| formula | symmetry | functional | result |
|---|---|---|---|
| ordered In0.5Ga0.5N | #156 | DFT (PBEsol) | volume of the unit cell 53.59 Å³; number of atoms in the cell 4; volume per atom 13.40 Å³ |
| AgGaSeTe | C2 | DFT (PBEsol) | unit cell volume (16 atoms) 431.6 Å³ |
| TbFe2Al intermetallic | #164 | DFT (r2SCAN) | unit cell volume (Z = 6) 404.4 Å³ |
| Ta2VMnCo2 | C2/m | MACE-MPA-0 (machine-learned potential) | volume of the unit cell 159.6 Å³; number of formula units Z 2; volume per atom 13.30 Å³ |
| InAl3Sb4 (indium aluminum antimonide) | #156 | PBEsol+SOC | conventional cell volume 243.4 Å³; number of formula units Z 1; volume per atom 30.43 Å³ |
| carborundum | #61 | DFT (r2SCAN) | unit cell volume (16 atoms) 172.2 Å³; volume per atom 10.76 Å³ |
| TlAuI2 (thallium gold iodide) | #141 | DFT (r2SCAN) | volume of the unit cell 619.8 Å³; number of formula units Z 4 |
| ordered Si0.5Ge0.5 | #8 | DFT (PBE) | cell volume (12 atoms) 263.4 Å³ |
| Hf3TiO8 | Immm | DFT (PBEsol) | cell volume (24 atoms) 282.7 Å³ |
| LaAu4Al3 | P4/mmm | DFT (PBEsol) | unit cell volume (8 atoms) 156.8 Å³; volume per atom 19.60 Å³ |
| Nb3MoC2N2 | Pmm2 | PET-OMat-S (machine-learned potential) | cell volume V (Z = 1) 89.12 Å³ |
| wurtzite beryllium monoxide | #186 | DFT (PBEsol) | conventional cell volume (Z = 2) 27.56 Å³ |
| Mn3FeTe4 (manganese iron telluride) | #121 | r2SCAN+rVV10 | conventional cell volume (Z = 2) 481.3 Å³ |
| face-centered cubic metallic rhodium | - | r2SCAN-L | unit-cell volume 56.11 Å³; number of atoms in the cell 4; volume per atom 14.03 Å³ |
| SrMg2Ti2O7 (strontium magnesium titanium oxide) | #8 | SevenNet-0 (machine-learned potential) | unit cell volume 278.2 Å³; number of atoms in the cell 24; volume per atom 11.59 Å³ |
| TaC | Cmcm | MS0 | unit-cell volume 97.16 Å³; number of atoms in the cell 8; volume per atom 12.15 Å³ |